wolframite-type InVO4 (space group P2/c) by r²SCAN+rVV10 → magnetic moment 0.00 μB per formula unit
BiHfCl7 (space group Pmc21) by rev-vdW-DF2 → magnetic moment 0.00 μB per formula unit
Zr4VMn6Si (space group P-3m1) by DFT-r2SCAN → magnetic moment 11.81 μB per formula unit
P2TeZn4 (space group Fd-3m, No. 227) by r²SCAN+rVV10 → magnetic moment 0.00 μB per formula unit
Y4ThPd15 (space group P4/mmm) by DFT-r2SCAN → magnetic moment 0.00 μB per formula unit
TiAgIn (space group C2/m) by BEEF-vdW (remark: another spin order may be lower) → magnetic moment 0.66 μB per formula unit
NiPt2Te2 (space group Ibam, No. 72) by r²SCAN+rVV10 → magnetic moment 0.00 μB per formula unit
MnRh2Lu (space group Fm-3m) by LAK → magnetic moment 4.45 μB per formula unit
CsPt2Se3 (space group R-3m, No. 166) by r²SCAN+rVV10 → magnetic moment 0.00 μB per formula unit
GaO4P (space group Pnma, No. 62) by DFT-r2SCAN → magnetic moment 0.00 μB per formula unit
PbPd8 (space group I4/mmm, No. 139) by DFT-r2SCAN → magnetic moment 0.00 μB per formula unit
Mo11CoSi24 (space group P1) by DFT-r2SCAN → magnetic moment 0.00 μB per formula unit
LaMnAu2 (space group P4/mmm) by DFT (LDA) (remark: another spin order may be lower) → magnetic moment 4.08 μB per formula unit
NbO8UV (space group P-1, No. 2) by r²SCAN+rVV10 → magnetic moment 0.00 μB per formula unit
HMnNiO6Te (space group P2_1, No. 4) by r²SCAN+U → magnetic moment 0.00 μB per formula unit
L10 IrV by DFT-r2SCAN → magnetic moment 0.00 μB per formula unit
GdLaO3 (space group P6_3/mmc, No. 194) by TPSSh (remark: another spin order may be lower) → magnetic moment 7.0 μB per formula unit
Sc5TiN6 (space group C2/m) by r²SCANh → magnetic moment 0.00 μB per formula unit
AgCdTeI (space group Cc) by r²SCAN+rVV10 → magnetic moment 0.00 μB per formula unit
CoMnSeTe (space group P3m1, No. 156) by DFT-r2SCAN (remark: another spin order may be lower) → magnetic moment 5.91 μB per formula unit
BN5Si3 (space group R-3, No. 148) by r²SCAN+rVV10 → magnetic moment 0.00 μB per formula unit
AlBBeO7Y2 (space group P2_1, No. 4) by DFT-r2SCAN → magnetic moment 0.00 μB per formula unit
Pr2GeCl2 (space group P-3m1) by DFT-PBE (remark: 4f moments left out) → magnetic moment 0.00 μB per formula unit
AmNaNb4O12 (space group I4/mmm, No. 139) by DFT-r2SCAN → magnetic moment 6.00 μB per formula unit
CrLi2O3 (space group Fddd, No. 70) by r²SCAN+U → magnetic moment 0.00 μB per formula unit
K3AgMg4(PO4)4·4H2O (space group P1, No. 1) by DFT-r2SCAN → magnetic moment 0.00 μB per formula unit
CdCoO2 (space group Pmmm) by LDA (VWN) → magnetic moment 0.00 μB per formula unit
Na2(BH4)Cl (space group P-4m2) by DFT-r2SCAN → magnetic moment 0.00 μB per formula unit
NbON (space group P4/mmm) by r²SCAN+rVV10 (remark: the magnetic order is undecided) → magnetic moment 0.14 μB per formula unit
FeO4Ta (space group P2/c, No. 13) by r²SCAN+U+rVV10 → magnetic moment 0.00 μB per formula unit
Ag8Ge4OS7Se4 (space group P1, No. 1) by r²SCANh → magnetic moment 0.00 μB per formula unit
CoO7Ta2 (space group C2/m, No. 12) by HSE06+D3 (remark: the magnetic order is undecided) → magnetic moment 0.00 μB per formula unit